According to DD-RSH-CAM, the point defect V_Zn in As1 P1 Si1 Zn1 (Cc) (remark: further charges may be stable) has a (−1/−2) level relative to the valence band maximum of 0.69 eV and a (−1/−2) level's depth below the conduction band minimum of 1.15 eV. According to r²SCAN with HSE06 band edges, interstitial Mn in zinc-blende GeSi (F-43m) has a (+2/+1) level relative to the valence band maximum of 0.19 eV, a (+2/+1) level's depth below the conduction band minimum of 0.91 eV, a (+1/0) level relative to the valence band maximum of 0.70 eV and a (+1/0) level's depth below the conduction band minimum of 0.40 eV. At the r²SCAN with HSE06 band edges level, the point defect Al_Mg in Mg1 O4 Zn3 (Pmn2_1) shows a (+1/0) level relative to the valence band maximum of 3.15 eV and a (+1/0) level's depth below the conduction band minimum of 0.06 eV. According to r²SCAN with HSE06 band edges, Be on B's site in Ba7Zr(BO3)6 (R-3) has a (+1/0) level relative to the valence band maximum of 0.47 eV, a (+1/0) level's depth below the conduction band minimum of 5.27 eV, a (0/−1) level relative to the valence band maximum of 1.33 eV and a (0/−1) level's depth below the conduction band minimum of 4.41 eV. According to HSE06, the point defect Li_Ca in anorthite (CAS2) (P-1) (site 2i at 0.19 0.08 0.08) (remark: further charges may be stable) has a (0/−1) level relative to the valence band maximum of 0.77 eV and a (0/−1) level's depth below the conduction band minimum of 5.95 eV. At the r²SCAN+rVV10 with HSE06 band edges level, Cd vacancy in Hg2Cd2ZnTe5 (I-4m2) (remark: further charges may be stable) shows a (0/−2) level relative to the valence band maximum of 0.16 eV and a (0/−2) level's depth below the conduction band minimum of 0.72 eV. At the DD-RSH-CAM level, the point defect F_O in O9 P2 Te2 (Cc) (site 4a at 0.07 0.09 0.17) shows a (+1/0) level relative to the valence band maximum of 4.67 eV and a (+1/0) level's depth below the conduction band minimum of 1.84 eV. At the HSE06 level, the (N_O + N_O) complex in hexagonal germanium oxide (remark: the host may rearrange around N_O–N_O(+2)) shows a (+2/+1) level relative to the valence band maximum of 1.67 eV and a (+2/+1) level's depth below the conduction band minimum of 3.79 eV. At the r²SCAN with HSE06 band edges level, the point defect O_i in Ag1 Na3 O2 (Ibam) (remark: further charges may be stable) shows a (0/−1) level relative to the valence band maximum of 0.93 eV and a (0/−1) level's depth below the conduction band minimum of 1.34 eV. At the HSE06 level, the point defect La_Hf in non-crystalline Hf2Si2N2O5 (mean over sites) (remark: this method failed its lab check in oxides; a learned potential made the glass) shows a (0/−1) level relative to the valence band maximum of 0.93 eV and a (0/−1) level's depth below the conduction band minimum of 3.46 eV. According to r²SCAN+rVV10 with HSE06 band edges, the point defect Sr_i in Al1 As3 Sr3 (Cmce) (remark: further charges may be stable) has a (+2/+1) level relative to the valence band maximum of 1.46 eV and a (+2/+1) level's depth below the conduction band minimum of 0.12 eV. At the HSE06 level, interstitial H in BaSnF4 (P4/nmm) shows a (+1/−1) level relative to the valence band maximum of 2.76 eV and a (+1/−1) level's depth below the conduction band minimum of 1.64 eV. According to HSE06, the point defect Al_La in Ruddlesden-Popper SrLa2Al2O7 has a (+1/0) level relative to the valence band maximum of 0.68 eV and a (+1/0) level's depth below the conduction band minimum of 3.69 eV. According to HSE06, the point defect Zn_Te in Be3 Te4 Zn1 (P-43m) has a (+2/+1) level relative to the valence band maximum of 0.61 eV, a (+2/+1) level's depth below the conduction band minimum of 2.10 eV, a (+1/0) level relative to the valence band maximum of 1.26 eV, a (+1/0) level's depth below the conduction band minimum of 1.46 eV, a (0/−1) level relative to the valence band maximum of 1.56 eV and a (0/−1) level's depth below the conduction band minimum of 1.15 eV. At the r²SCAN with HSE06 band edges level, the point defect V_Y in T-yttrium orthotantalate (I4_1/a) (remark: further charges may be stable) shows a (+3/+2) level relative to the valence band maximum of 0.65 eV, a (+3/+2) level's depth below the conduction band minimum of 5.41 eV, a (+2/+1) level relative to the valence band maximum of 0.70 eV, a (+2/+1) level's depth below the conduction band minimum of 5.35 eV, a (+1/0) level relative to the valence band maximum of 0.97 eV and a (+1/0) level's depth below the conduction band minimum of 5.09 eV. At the DD-RSH-CAM level, the point defect V_O in Li14 O14 Pb3 Rb2 (Immm) (site 8m at 0.29 0 0.25) (remark: further charges may be stable) shows a (+2/+1) level relative to the valence band maximum of 2.80 eV, a (+2/+1) level's depth below the conduction band minimum of 2.21 eV, a (+1/0) level relative to the valence band maximum of 3.03 eV and a (+1/0) level's depth below the conduction band minimum of 1.98 eV. At the r²SCAN with HSE06 band edges level, the point defect As_i in As2 Be1 Ge1 (I-42d) shows a (+1/0) level relative to the valence band maximum of 0.36 eV, a (+1/0) level's depth below the conduction band minimum of 0.94 eV, a (0/−1) level relative to the valence band maximum of 0.66 eV and a (0/−1) level's depth below the conduction band minimum of 0.63 eV. At the r²SCAN with HSE06 band edges level, the point defect N_O in La2SiO5 (lanthanum monosilicate) (C2/c) (site 8f at 0.2 0.44 0.43) shows a (+1/0) level relative to the valence band maximum of 1.16 eV, a (+1/0) level's depth below the conduction band minimum of 4.41 eV, a (0/−1) level relative to the valence band maximum of 2.18 eV and a (0/−1) level's depth below the conduction band minimum of 3.38 eV. At the HSE06 level, the point defect Mg_Cu in sinnerite (Cu6As4S9) (site 1a at 0.85 0.94 0.61) shows a (+1/−1) level relative to the valence band maximum of 0.54 eV and a (+1/−1) level's depth below the conduction band minimum of 0.57 eV. According to r²SCAN with HSE06 band edges, As on Se's site in RhSbSe (P213) has a (0/−1) level relative to the valence band maximum of 0.01 eV and a (0/−1) level's depth below the conduction band minimum of 1.18 eV. According to DD-RSH-CAM, the point defect H_i in LaAlO3 (lanthanum aluminum oxide) (Cmcm) has a (+1/−1) level relative to the valence band maximum of 5.46 eV and a (+1/−1) level's depth below the conduction band minimum of 2.33 eV. At the r²SCAN with HSE06 band edges level, Al on Zn's site in ZrCuSiAs-type LaZnAsO (P4/nmm) shows a (+1/0) level relative to the valence band maximum of 1.30 eV and a (+1/0) level's depth below the conduction band minimum of 0.01 eV. At the HSE06 level, the point defect V_I in I3 Rh1 Te6 (R-3c) shows a (+1/0) level relative to the valence band maximum of 1.04 eV, a (+1/0) level's depth below the conduction band minimum of 0.39 eV, a (0/−1) level relative to the valence band maximum of 1.15 eV and a (0/−1) level's depth below the conduction band minimum of 0.28 eV. At the r²SCAN with HSE06 band edges level, the point defect V_O in monoclinic double perovskite Sr2CaMoO6 (site 4e at 0.36 0.23 0.05) (remark: further charges may be stable) shows a (+2/+1) level relative to the valence band maximum of 2.65 eV and a (+2/+1) level's depth below the conduction band minimum of 1.13 eV.